First-principles data

With DFT (r2SCAN), we obtain for MgIn4Sn3 (space group Immm) an interband part of Im ε(ω) at a photon energy of 0.5 eV of 165, an interband part of Im ε(ω) at a photon energy of 0.75 eV of 95, an interband part of Im ε(ω) at a photon energy of 1 eV of 67, an interband part of Im ε(ω) at a photon energy of 1.25 eV of 49, an interband part of Im ε(ω) at a photon energy of 1.5 eV of 36 and an interband part of Im ε(ω) at a photon energy of 2 eV of 19.
With DFT (LDA), we obtain for InAgYCa (space group #216) a near-Fermi-level density of states (DOS, window half-width ≈ 0.4 eV) of 0.573 states/eV per atom.
With DFT (r2SCAN), we obtain for Sr₆YGaB₆O₁₈ (space group #148) (calculated at 300 K) a median MFP of heat-carrying phonons of 23 nm, a median group velocity of heat-carrying phonons of 3.0 km/s and a median lifetime of heat-carrying phonons of 6.1 ps.
With PBEsol+DMFT at 600 K with U = 7.9 eV and a fixed double counting, paramagnetic, we obtain for Co₉Si (space group #166) (u: 7.9, double counting: fixed, bands: pbesol, kelvin: 600) an energy gap from paramagnetic DMFT of 0.0 eV, a DMFT mass renormalization of 4.01, a γ per formula unit (DMFT) of 397.7 mJ/(mol K²), a largest persistent on-site moment along one axis in the paramagnetic DMFT solution of 1.46 μ_B and a maximum DMFT instantaneous local moment √⟨m_z²⟩ of 1.81 μ_B.